DFT results

| Crystal | Space group | System | Theory | Remark | Result |
|---|---|---|---|---|---|
| Y2InSn | #38 | - | r²SCAN | - | volume per atom 28 Å³ per atom |
| monolayer HfS2 stacked on monolayer MoS2 | - | - | r2SCAN+rVV10 | - | interlayer adhesion energy 15.71 meV Å⁻²; van der Waals gap 3.366 angstrom; interface dipole Δ 0.009 eV |
| FeN (iron mononitride) | #216 | - | r²SCAN | - | ΔHf -0.1 eV per atom |
| InCl3 (indium(III) chloride) | #12 | - | HSE | - | calculated band gap 4.9 eV |
| LaTaIr2Al | #119 | - | r²SCAN | - | B0 156 GPa |
| SrBiF7 | P21/m | - | r²SCAN | - | single-crystal elastic constant C11 72.7 GPa; single-crystal elastic constant C12 40.7 GPa; single-crystal elastic constant C13 27.5 GPa; single-crystal elastic constant C22 90.2 GPa; single-crystal elastic constant C23 39.4 GPa; single-crystal elastic constant C33 95.9 GPa |
| Sc2SbSe | #166 | - | GGA-PBEsol | - | ΔHf -1.3 eV per atom |
| BaSn | #63 | - | r²SCAN | - | Ba-projected mean phonon frequency 74 1/cm; Sn-projected mean phonon frequency 92 1/cm |
| CuGeF6 | #143 | - | GGA-PBEsol | - | volume per atom 12 Å³ per atom |
| CsBa2Ti2F11 | #119 | - | r2SCAN+U | - | convex hull distance ΔE_hull 13 meV atom⁻¹; crystallographic density Dx 4.14 g/cm³ |
| IrBiAs | P21/c | electrons | HSE06 + spin-orbit coupling | - | Seebeck coefficient α for a doping density of 1e+18/cm³ at 900 K 18 uV/K; Seebeck coefficient α for a doping density of 1e+19/cm³ at 900 K -110 uV/K; Seebeck coefficient α for a doping density of 1e+20/cm³ at 900 K -199 uV/K; Seebeck coefficient α for a doping density of 1e+21/cm³ at 900 K -96 uV/K |
| BaW2TeO9 | #4 | hole carriers | r2SCAN + spin-orbit coupling | The holes are so heavy that they may hop rather than move in bands, which the calculation assumes | Seebeck coefficient α for a doping density of 1e+18/cm³ at 600 K 760 uV/K; Seebeck coefficient α for a doping density of 1e+19/cm³ at 600 K 561 uV/K; Seebeck coefficient α for a doping density of 1e+20/cm³ at 600 K 363 uV/K; Seebeck coefficient α for a doping density of 1e+21/cm³ at 600 K 164 uV/K |
| Pt3Sn | P63/mmc | (10-10) surface, 9.8 Å film | PET-MAD-S 1.6 (machine-learned potential) | - | specific surface energy 1.3 J/m^2 |
| AuSn2S | #166 | - | r²SCAN | - | reflectivity at 450 nm 69 %; reflectivity at 550 nm 64 %; reflectivity at 633 nm 65 %; reflectivity at 650 nm 65 % |
| TiMnRhPb | #216 | - | HISS | - | lowest zone-centre optic mode frequency (negative when imaginary) 189.2 1/cm |
| Mn2Co3Al | #65 | (0 1 0) facet | r²SCAN | - | specific surface energy 2.3 J/m^2 |
| zincblende SiGe | #216 | Si vacancy defect complexed with Ge-site B, alloy with ordered site occupancy | HSE | at or just beyond a band edge in HSE06 | triple acceptor level (3-/2-) above Ev 1.10 eV; triple acceptor level (3-/2-) below Ec 0.00 eV |
| Bi3Se4 | #166 | - | r2SCAN+rVV10 | - | linear thermal expansion coefficient αa at 300 K 2.7 10⁻⁶/K; thermal expansion coefficient along the b axis at 300 K 2.7 10⁻⁶/K; linear thermal expansion coefficient along the c axis at 300 K 51.0 10⁻⁶/K |
| Cd3ZnO4 | P-43m | - | WC | without LO-TO splitting | maximum zone-center phonon frequency (no LO-TO splitting) 513 1/cm |
| CsLiTeCl6 | #149 | external pressure of 2 GPa | r²SCAN | - | lattice parameter a 6.473 angstrom; c 7.461 angstrom; crystallographic density Dx 2.945 g/cm³; average nearest-neighbor distance 2.594 angstrom; minimum first-shell distance around Cs 3.299 angstrom; d_max from Cs to its first coordination shell 3.299 angstrom |
| V2Cr3 | I4/mmm | +0.5% biaxial strain in the (110) plane | GGA-PBEsol | - | lowest zone-centre optic mode frequency (negative when imaginary) 134.7 1/cm |
| La3Y2Se6 | #166 | - | r2SCAN+rVV10 | - | spectral width of the hyperbolic regime 0.36 eV; average interband ε₂ between 800 and 2500 nm 14 |
| HfCoPt2 | P4/mmm | - | r²SCAN | - | volume per atom 15 Å³ per atom |
| KTlAgF6 | #5 | - | r²SCAN | - | electron DOS effective mass 10 mₑ; effective DOS Nc (T = 300 K) 8.5e+20 cm⁻³; energy of the next same-spin conduction band above the lowest conduction band 1.52 eV; energy of the opposite-spin conduction band minimum above the CBM 1.56 eV; effective hole mass 14 mₑ; valence band DOS mass 9.1 mₑ |
| Mg4ZnSe5 | #160 | Zn-site Pr | HSE | further charges may be stable; 4f levels left out | donor level (0/+) above Ev 2.99 eV; donor level (0/+) below Ec 0.05 eV |
| SrCaRh4Sn4 | #65 | - | LDA | - | N(E) within ~0.2 eV of EF 0.425 states/eV per atom |
| CaGa2SiO6 | #15 | - | HSE | - | calculated band gap 5.0 eV |
| NdBC | #19 | - | r²SCAN | - | single-crystal elastic constant C11 206 GPa; single-crystal elastic constant C12 63.6 GPa; single-crystal elastic constant C13 60.5 GPa; single-crystal elastic constant C22 222 GPa; single-crystal elastic constant C23 47.2 GPa; single-crystal elastic constant C33 256 GPa |
| BaSr2CaCu | #123 | - | r²SCAN | - | ε1 at 633 nm -6.7; Im(ε) at 633 nm 9.5 |
| Li5ThO5 | #12 | - | r²SCAN | - | ΔHf -2.3 eV per atom |
| Ba3NbO6 | #1 | - | r²SCAN | - | ΔHf -2.9 eV per atom |
| ZrBe | #63 | - | r²SCAN | - | B0 108 GPa |